First-principles data

Calculations on the 237Np Mössbauer effect in NaNiNpS<sub>3</sub> in Cmcm with r²SCAN yield a neptunium isomer shift referenced to NpAl<sub>2</sub> of 5 mm/s. Calculations on Pb<sub>2</sub>AuI<sub>7</sub> in P-1 with r²SCAN yield an E<sub>g</sub> (r2SCAN, no SOC) of 0.99 eV. With r²SCAN, we obtain for La<sub>3</sub>Au<sub>2</sub>Zn in P4/mmm an unscreened plasma energy of the conduction electrons of 4.41 eV, a minimum Drude plasma frequency over polarization directions of 3.82 eV, a lowest bulk plasmon energy of 11.79 eV, a −Re(ε)/Im(ε) at a wavelength of 633 nm of 0.34, an α<sub>s</sub> (opaque sample) of 37 % and a visible light transmission (VLT) through a 10 nm film of 28 %. Calculations on MgSc<sub>2</sub>GeO<sub>6</sub> in P-3m1 ((0001) plane strained biaxially by +1.6%) with GAM yield a lowest zone-center optical phonon frequency (negative if imaginary) of 43.19 1/cm. With DD-RSH-CAM, we obtain for a nitrogen-for-tin substitution in Ga<sub>4</sub>SnSb<sub>2</sub>Se in I-42m a (1+/0) defect level above the top of the valence band of 0.56 eV, a (1+/0) defect level below the bottom of the conduction band of 0.18 eV, a (0/1−) defect level above the top of the valence band of 0.74 eV and a (0/1−) defect level below the bottom of the conduction band of 0.00 eV. With r²SCAN with HSE06 band edges, we obtain for the Sr<sub>5</sub>Ge<sub>3</sub>/GaAs(001) interface (remark: this method failed its lab check) a Φ<sub>Bn</sub> of 0.82 eV and a Φ<sub>Bp</sub> of 0.41 eV. With HSE06, we obtain for a potassium interstitial in RbKS in Pnma a (1+/0) defect level above the top of the valence band of 3.33 eV and a (1+/0) defect level below the bottom of the conduction band of 0.07 eV. Calculations on Zn<sub>2</sub>SnO<sub>4</sub>(101) [spinel (111)]/hexagonal MoS<sub>2</sub>(0001) with r²SCAN+rVV10 yield an ideal work of separation of 0.45 J/m², a closest atomic contact across the interface of 2.49 angstrom and an interface dipole Δ of 1.88 eV. With GW (G0W0 from r²SCAN), we obtain for VF4 in P21/c a calculated smallest valence-to-conduction band separation at the same k-point of 4.02 eV, a bandgap calculated with spin–orbit coupling (SOC) of 3.96 eV, a quasiparticle renormalization factor Z at the VBM of 0.72 and a CBM quasiparticle weight Z of 0.72. Calculations on C15 YIr<sub>2</sub> in Fd-3m with PBEsol + SOC yield a plasma frequency ω<sub>p</sub> of 2.0 eV, a ⟨v_F²⟩^(1/2) of 0.16 ×10⁶ m/s, a logarithmic moment ω<sub>ln</sub> of the Eliashberg function of 12 meV, an α²F(ω)/ω-weighted RMS phonon energy of 14 meV, a λ⟨(ħω)²⟩ of 140 meV² and a λ-weighted median phonon energy of 11 meV. With r²SCAN, we obtain for ordered Sn<sub>0.25</sub>Si<sub>0.75</sub>O<sub>2</sub> in Immm an E<sub>f</sub> of -2.50 eV per atom. With HSE06, we obtain for MgCuO2 in No. 67 (+3% uniaxial strain along [010]) a calculated VBM–CBM gap of 0.00 eV. Calculations on PbMg<sub>15</sub>Te<sub>8</sub>S<sub>8</sub> in C2 with r²SCAN yield an optical dielectric constant calculated with r2SCAN of 4.84. With r²SCAN, we obtain for NbPd<sub>6</sub>Ag in P4/mmm an optical absorption per unit volume of a small spherical particle in water between 400 and 700 nm of 9.6 μm²/μm³ and an optical absorption per unit volume of a small spherical particle in water between 700 and 1350 nm of 2.7 μm²/μm³. Calculations on Au<sub>3</sub>ScO<sub>6</sub> in P-1 (at a temperature of 300 K) with r²SCAN yield a median phonon mean free path for heat conduction of 39 nm, a median group velocity v<sub>g</sub> of the heat carriers of 2.7 km s⁻¹ and a median lifetime of heat-carrying phonons of 14 ps. With GGA-PBEsol, we obtain for Cs2InSb in P21/m (+0.5% uniaxial strain along [010]) (remark: doubtful: the gap is so narrow that the bands may be inverted) an average electron effective mass of 0.55 m_0. Calculations on Ca(NH<sub>3</sub>BH<sub>3</sub>)<sub>2</sub>(BH<sub>4</sub>)<sub>2</sub> in Aea2 with r²SCAN+rVV10 yield an electron effective mass m* (in-plane) of 0.86 m_0, a DOS effective mass m<sub>d</sub>* of the conduction band of 2.5 m_0, a N<sub>C</sub> (300 K) of 9.9e+19 cm⁻³, an energy separation between the two lowest conduction bands of 0.00 eV, a m<sub>h</sub> of 3.6 m_0 and a m<sub>h</sub>* (∥ layers) of 3.2 m_0. Calculations on L12 TaCo<sub>3</sub> in Pm-3m ((001)-plane biaxial strain: +1.5%, cell clamped out of plane) with PET-MAD-S 1.6 (machine-learned potential) yield a lowest zone-center optical phonon frequency (negative if imaginary) of 167.0 1/cm. Calculations on Ca3Fe2Sn7 in Cmmm with r²SCAN yield an average Bader volume of Ca of 15.3 Å3, an average Bader volume of Fe of 17.3 Å3 and an average Bader volume of Sn of 31.5 Å3. Calculations on Sr2Cu3O4I2 in I4/mmm with r²SCAN yield an E_above_hull of 18 meV per atom, a cohesive energy per atom of 4.17 eV per atom, a density ρ of 5.13 g/cm³ and a DFT+SOC formation energy of -1.511 eV per atom. Calculations on a (211)-oriented surface of ordered Mg<sub>0.5</sub>Hg<sub>0.5</sub>SnP<sub>2</sub> in I-4 with r²SCAN+rVV10 yield a surface energy γ of 0.80 J/m². Calculations on Ba3Bi2O7 in I4/mmm with r²SCAN yield an E<sub>f</sub> of -2.12 eV per atom. With r²SCAN, we obtain for BeGeN<sub>2</sub> in Pna2<sub>1</sub> (remark: signs depend on the cell's orientation) a SHG coefficient d<sub>33</sub> of 3.14 pm/V, a SHG coefficient d<sub>31</sub> of -2.06 pm/V and a SHG coefficient d<sub>32</sub> of -1.90 pm/V. Calculations on Y<sub>2</sub>Pd<sub>6</sub>Sn in P-3m1 with r²SCAN yield a d<sub>NN</sub>(Pd–Sn) of 2.59 angstrom and a d<sub>NN</sub>(Y–Pd) of 2.97 angstrom.